{"compound": "Er2Ni21B6", "space_group": "Fm-3m", "method": "r2SCAN", "ΔE_hull [meV per atom]": 0.0, "D(E_F) [per eV per atom]": 0.51, "band-structure Sommerfeld coefficient γ_band [mJ/(mol K²)]": 35.1, "crystallographic density D_x [g/cm^3]": 9.23, "M_tot (excl. 4f) [μB per formula unit]": 1}
{"compound": "Zr3Ni", "space_group": "Pnma", "method": "r2SCAN", "ΔE_hull [meV per atom]": 27, "crystal binding energy relative to isolated atoms [eV per atom]": 5.63, "D(E_F) [per eV per atom]": 0.78, "band-structure Sommerfeld coefficient γ_band [mJ/(mol K²)]": 7.32, "crystallographic density D_x [g/cm^3]": 6.85}
{"compound": "Mg4PdCu", "space_group": "I422", "method": "r2SCAN", "ΔE_hull [meV per atom]": 8, "crystal binding energy relative to isolated atoms [eV per atom]": 2.78, "D(E_F) [per eV per atom]": 0.41, "band-structure Sommerfeld coefficient γ_band [mJ/(mol K²)]": 5.82, "crystallographic density D_x [g/cm^3]": 4.04}
{"compound": "Y3UZr2N6", "space_group": "C2/m", "method": "r2SCAN", "ΔE_hull [meV per atom]": 19, "crystal binding energy relative to isolated atoms [eV per atom]": 6.72, "D(E_F) [per eV per atom]": 0.33, "band-structure Sommerfeld coefficient γ_band [mJ/(mol K²)]": 9.5, "crystallographic density D_x [g/cm^3]": 7.84, "formation energy E_f calculated with spin–orbit coupling (SOC) [eV per atom]": -1.907}
{"compound": "Gd5Ir2", "space_group": "C2/c", "method": "r2SCAN", "ΔE_hull [meV per atom]": 0.0, "crystal binding energy relative to isolated atoms [eV per atom]": 5.53, "D(E_F) [per eV per atom]": 0.74, "band-structure Sommerfeld coefficient γ_band [mJ/(mol K²)]": 12.18, "crystallographic density D_x [g/cm^3]": 10.27, "formation energy E_f calculated with spin–orbit coupling (SOC) [eV per atom]": -0.609}
{"compound": "LaMnNiGe2", "space_group": "I-4m2", "method": "r2SCAN", "ΔE_hull [meV per atom]": 19, "crystal binding energy relative to isolated atoms [eV per atom]": 4.58, "D(E_F) [per eV per atom]": 0.36, "band-structure Sommerfeld coefficient γ_band [mJ/(mol K²)]": 4.20, "crystallographic density D_x [g/cm^3]": 7.18}
{"compound": "YRuRh", "space_group": "Imma", "method": "r2SCAN", "ΔE_hull [meV per atom]": 43, "crystal binding energy relative to isolated atoms [eV per atom]": 5.83, "D(E_F) [per eV per atom]": 0.74, "band-structure Sommerfeld coefficient γ_band [mJ/(mol K²)]": 5.25, "crystallographic density D_x [g/cm^3]": 9.18}
{"compound": "Ti2Pd9Al", "space_group": "P4/mmm", "method": "r2SCAN", "ΔE_hull [meV per atom]": 1, "crystal binding energy relative to isolated atoms [eV per atom]": 4.82, "D(E_F) [per eV per atom]": 0.34, "band-structure Sommerfeld coefficient γ_band [mJ/(mol K²)]": 9.5, "crystallographic density D_x [g/cm^3]": 10.19}
{"compound": "Ce2TiPdAs2O2", "space_group": "P-4m2", "method": "r2SCAN", "ΔE_hull [meV per atom]": 0.0, "crystal binding energy relative to isolated atoms [eV per atom]": 5.76, "D(E_F) [per eV per atom]": 0.26, "band-structure Sommerfeld coefficient γ_band [mJ/(mol K²)]": 4.88, "crystallographic density D_x [g/cm^3]": 6.98}
{"compound": "HfZr4Cu", "space_group": "P4/mmm", "method": "r2SCAN", "ΔE_hull [meV per atom]": 61, "crystal binding energy relative to isolated atoms [eV per atom]": 5.52, "D(E_F) [per eV per atom]": 1.12, "band-structure Sommerfeld coefficient γ_band [mJ/(mol K²)]": 15.90, "crystallographic density D_x [g/cm^3]": 7.95, "formation energy E_f calculated with spin–orbit coupling (SOC) [eV per atom]": -0.020}
{"compound": "La2YAl", "space_group": "P4mm", "method": "r2SCAN", "ΔE_hull [meV per atom]": 48, "crystal binding energy relative to isolated atoms [eV per atom]": 4.10, "D(E_F) [per eV per atom]": 0.72, "band-structure Sommerfeld coefficient γ_band [mJ/(mol K²)]": 6.76, "crystallographic density D_x [g/cm^3]": 5.22}
{"compound": "CrNi14Pt", "space_group": "P4/mmm", "method": "r2SCAN", "ΔE_hull [meV per atom]": 64, "crystal binding energy relative to isolated atoms [eV per atom]": 4.64, "D(E_F) [per eV per atom]": 1.19, "band-structure Sommerfeld coefficient γ_band [mJ/(mol K²)]": 44.8, "crystallographic density D_x [g/cm^3]": 10.02, "formation energy E_f calculated with spin–orbit coupling (SOC) [eV per atom]": 0.004}